Simulation summary

Formula	Space group	Theory	Result
CaBiMnO₅	P2₁/c	DFT-HSE06	highest Mn on-site moment magnitude within atom-centered spheres 1.55 μB
CsBe₂UCl₈	R-3	DFT-HSE06	highest U on-site moment magnitude within atom-centered spheres 2.74 μB
BaCrF₄	C2/m	DFT-HSE06	highest Cr on-site moment magnitude within atom-centered spheres 3.05 μB
Co₅(TeO₃)₄Br₂	C2/c	DFT-HSE06	highest Co on-site moment magnitude within atom-centered spheres 2.60 μB
NaCr2ThO8	I-4m2	DFT-HSE06	highest Cr on-site moment magnitude within atom-centered spheres 0.76 μB
C₁₇H₁₅N₂O₂	Cc	DFT-HSE06	highest O on-site moment magnitude within atom-centered spheres 0.24 μB; highest N on-site moment magnitude within atom-centered spheres 0.18 μB
Cs3TlMn2Br8	P-3m1	DFT-HSE06	highest Mn on-site moment magnitude within atom-centered spheres 4.37 μB
Tl₃NiMn₂Cl₉	P-3m1	DFT-HSE06	highest Mn on-site moment magnitude within atom-centered spheres 4.44 μB; highest Ni on-site moment magnitude within atom-centered spheres 1.66 μB